DFT results

Formula & Space group & Theory & Volume of the unit cell (56 atoms) [Å³] & Volume per atom [Å³] \\
\hline
Cu5FeO8 & F-43m & r2SCAN+U & 562.2 & 10.04 \\